Calculated properties

## C10H16CdN2O4S4 (P-1)
r²SCAN+rVV10 results
bulk modulus B0: 15 GPa

## K2LiSrBr5 (Cmc21)
r²SCAN+rVV10 results
average Bader volume of K: 21.9 Å^3
average Bader volume of Li: 3.9 Å^3
average Bader volume of Sr: 19.3 Å^3
average Bader volume of Br: 43.1 Å^3

## GaBN2 (P-6m2), under 4 GPa pressure
r²SCAN+D4 results
volume: 11 Å^3/atom

## Pt (R-3m)
r²SCAN results
average Bader volume of Pt: 15.4 Å^3

## Hf(30-31) slab (P6/mmm)
r²SCAN results
vacuum work function: 3.4 eV
experiment: Hf (P63/mmc): work function 3.9 eV (commercially pure, 0.2-3% Zr)

## NaCu2TaS4 (Ama2)
r²SCAN results
ΔHf: -0.9 eV per atom

## Mn2FeS3 (P4/nmm), double counting: following, bands: pbesol, kelvin: 600
PBEsol+DMFT at 600 K, paramagnetic results
calculated paramagnetic-phase band gap from dynamical mean-field theory: 0.0 eV
largest long-lived local moment along one axis in paramagnetic DMFT: 4.76 μB
maximum DMFT instantaneous local moment √⟨m_z²⟩: 4.78 μB

## Ti7NbN8 (Fm-3m), V_N migration, path: the easiest
r²SCAN on a learned potential's paths results
diffusion energy barrier: 3.12 eV

## Sc3Au2Cu (P-3m1)
MACE-MPA-0 (machine-learned potential) results
G_Hill: 38.48 GPa
Hill-averaged Young's modulus: 99.89 GPa
c11: 140.7 GPa
c12: 59.36 GPa
c13: 51.93 GPa
c33: 134.5 GPa

## Rb2Bi2Ga2O7 (P-3m1)
r²SCAN results
shortest Ga–O bond length: 1.81 Å
shortest Bi–O bond length: 2.06 Å
shortest Rb–O bond length: 3.04 Å

## Zr4NiGe(100) slab (I422), 13.0-Å-thick slab
HSEsol results
calculated energy gap: 0.0 eV

## Na2Ca3Cl8 (C2/m)
r²SCAN+rVV10 results
ratio of bulk modulus to shear modulus: 3.03
longitudinal sound velocity: 3.43 km s⁻¹
transverse elastic wave velocity vt: 1.64 km s⁻¹
average sound velocity: 1.85 km s⁻¹
characteristic Debye temperature Θ: 183 K
theoretical minimum κL: 0.41 W m-1 K-1

## glassy 44.1ZnO·26.9SnO2·21.5WO3·7.5Ga2O3
r²SCAN+rVV10 results
remark: a learned potential made the glass
density: 6.097 g/cm3
Young's modulus: 84.633 GPa
mean cationic coordination number ⟨CN⟩: 4.927
bond length (mean): 1.967 Å
E_form: -1.865 eV per atom

## C18H26F12HgN2P2S2 (P-1)
HSE results
calculated min. direct gap: 3.76 eV
calculated Eg^SOC: 3.76 eV
calculated minimum direct band gap with spin-orbit coupling: 3.76 eV

## V2InN (P63/mmc)
rev-vdW-DF2 results
volume: 13 Å^3/atom

## Mg2CuGaSe4 (I-42m), substitutional arsenic impurity at the selenium site, site fraction 1/20
r²SCAN+D3(BJ)-ATM results
remark: doubtful: it includes the strain energy of another functional's geometry
substitution energy E_sub: 2.1 eV